Computed values

Task: estimate the PBE+D3(BJ) result for Sc₂SeTe₂ (space group R3m).
Answer: conventional cell volume (hexagonal axes, Z = 3) 404.0 Å³

Task: estimate the r2SCAN result for BaLaCuTe3 (space group Cmcm).
Answer: cell volume V (Z = 4) 813.4 Å³

Q: What does PET-OMAD-S (machine-learned potential) give for OS₅W₂ (space group C2/m) (remark: doubtful: it relaxed to a cell whose proportions differ from the given one's by over 8%)?
A: The cell volume V is 392.4 Å³ and the number of formula units Z is 2.

Task: estimate the PBEsol result for As₂Ca₂Ra (space group P-3m1).
Answer: unit cell volume 165.7 Å³ and number of formula units Z 1